Simulation summary

Calculations on Fe2Ni12AlGa [I4/mmm] with GGA-PBEsol yield a volume of the conventional unit cell of 344.2 Å³, a number of atoms in the cell of 32 and a volume per atom of 10.76 Å³.